Simulation summary

formula & symmetry & method & interband absorption edge [eV] & solar-weighted absorptance of an optically thick sample [%] & luminous transmittance of a 10 nm thick film [%] & spectral width of the hyperbolic regime [eV] & mean imaginary part of the interband dielectric function from 800 to 2500 nm \\
\hline
monoclinic Tl₂SnTeSe & P2₁/m, #11 & r2SCAN+rVV10 & 0.56 & 58 & 23 & 0.00 & 2.1 \\